{"formula": "ordered In0.5Al0.5N", "sg": "Pmc21", "xc": "DFT-r2SCAN", "magnetic moment [μ_B/atom]": 0.00}
{"formula": "α-GeSe", "sg": "Pnma", "xc": "DFT-r2SCAN", "average electron effective mass [mₑ]": 0.20}
{"formula": "LiCrSe", "sg": "P4/nmm", "xc": "DFT-r2SCAN", "maximum local moment m_max [μ_B]": 3.81, "magnetization [T]": 0.00, "energy of the lowest non-ferromagnetic order relative to the ferromagnetic state [meV per magnetic atom]": -427}
{"formula": "PON", "sg": "Pnma", "xc": "DFT-PBEsol", "clamped-ion dielectric permittivity ε(∞)": 2.84, "frequency of the softest optical mode at the Brillouin-zone center [cm^-1]": -131, "highest zone-centre phonon wavenumber with the longitudinal-optical (LO) correction [cm^-1]": 1584}
{"formula": "Rb2MgCl4", "sg": "I4/mmm", "xc": "r2SCAN+rVV10", "magnetic moment [μ_B/atom]": 0.00}
{"formula": "RbHg2F6", "sg": "P4/m", "xc": "DFT-r2SCAN", "modulus of rigidity [GPa]": 19, "modulus of elasticity in tension [GPa]": 39.4}
{"formula": "TlSe-type TlInS2", "xc": "DFT-HSE06", "computed band-gap energy [eV]": 1.51, "measured": "TlInS2 (C2/c): band gap = 2.2 eV (indirect)"}
{"formula": "beta-Si3N4", "sg": "P63/m", "case": "started as P63/m", "xc": "HSE06@PBE", "computed band-gap energy [eV]": 5.71, "measured": "Si3N4 (amorphous): band gap = 5.0 eV (298 K)"}